## Ca2AlAsO6 in R-3
r2SCAN meta-GGA results
cell volume (hexagonal axes, Z = 3): 301.8 Å³

## VMo3S8 in P-6m2
PBE+D3(BJ) results
remark: doubtful
cell volume (Z = 1): 204.2 Å³

## LiGaSi2O6 clinopyroxene in C2/c
DFT (PBEsol) results
cell volume (40 atoms): 408.7 Å³

## Rb2AgHoF6 in I4/m
DFT (PBEsol) results
cell volume (20 atoms): 362.7 Å³